DFT results

Crystal	Space group	System	Functional	Remark	Result
Au4In	C2/m	-	DFT (r2SCAN)	-	Au 5d PDOS at EF (states/eV/Au atom) 0.080; In 5s PDOS at EF (states/eV/In atom) 0.18; In 5p PDOS at EF (states/eV/In atom) 0.34
Al₃BN₂P₂	P4̄m2, no. 115	-	DFT-PBEsol	-	lowest Γ-point phonon frequency excluding acoustic modes (imaginary reported as negative) 159.3 cm⁻¹
RhPtCu2	P4/mmm	neutral Rh vacancy, 32-atom cell	DFT (r2SCAN)	-	N(E) within ~0.4 eV of EF 1.266 states/eV per atom
Li4CeP2	R-3m	-	hybrid DFT (HSE06)	-	calculated band gap Eg 0.00 eV
CsK₂BiF₆	R3, no. 146	-	hybrid DFT (HSE06)	-	lowest Γ-point phonon frequency excluding acoustic modes (imaginary reported as negative) 55.35 cm⁻¹
Na₅CoO₂(CO₃)	P2, no. 3	-	hybrid DFT (HSE06)	-	magnitude of the largest Co magnetic moment within atomic spheres 1.84 μ_B
Cs₂ThF₆	Immm, no. 71	-	DFT (r2SCAN)	-	highest phonon frequency ω_max 478 cm⁻¹; phonon band centre 188 cm⁻¹; Debye temperature from the mean phonon frequency 360 K; widest phononic band gap 13 cm⁻¹; zero-point energy correction 34.9 meV/atom; constant-volume specific heat (Cv, 298 K) 0.336 kJ/(kg K)
CoBiS	Pmn2₁, no. 31	-	PET-OMat-S (machine-learned potential)	-	lowest Γ-point phonon frequency excluding acoustic modes (imaginary reported as negative) 82.65 cm⁻¹
full-Heusler Rh₂MnSi	-	-	DFT (r2SCAN)	-	number of electrons in occupied 4d states per Rh atom 8.4; occupied Rh 4d band center relative to the Fermi level -3.59 eV; number of electrons in occupied 3d states per Mn atom 5.6; occupied Mn 3d band center relative to the Fermi level -3.14 eV; number of electrons in occupied 3p states per Si atom 2.9; occupied Si 3p band center relative to the Fermi level -5.09 eV
tetragonal LaOF	-	T/K = 300	DFT (r2SCAN)	-	wavenumber below which modes carry 50% of the heat in a polycrystal with 100 nm grains 109 cm⁻¹; wavenumber below which modes carry 90% of the heat in a polycrystal with 100 nm grains 334 cm⁻¹
TlAgCu₂F₈	I422, no. 97	-	r2SCAN+U	-	ΔEf -1.81 eV per atom
NiInGaF₆	P312, no. 149	-	r2SCAN+U and HSE06	signs depend on the cell's orientation	piezoelectric matrix element e14 (stress-charge form) -0.03 C m⁻²; piezoelectric matrix element e22 (stress-charge form) 0.00 C m⁻²
Ti2Cu4GaAl	P4/mmm	-	DFT (r2SCAN)	-	shear modulus 59.7 GPa; Young modulus 158 GPa; Poisson's ratio 0.32; density 6.96 g/cc; bulk modulus 150 GPa; A^U 3.0
LuAgO₂	P6₃/mmc, no. 194	-	DFT (r2SCAN)	-	hull distance 0.0 meV/atom; energy of cohesion 5.69 eV per atom; density 8.38 g/cc
Ca₃BAsO₃	P6₃/mmc, no. 194	-	DFT (r2SCAN)	-	cell volume per atom 16.9 Å^3/atom
Hf₂TiNi₄Sb₄	I4̄2m, no. 121	-	DFT (r2SCAN)	-	refractive index n⊥ for polarisation normal to c 4.316; refractive index for light polarized along the c axis 4.245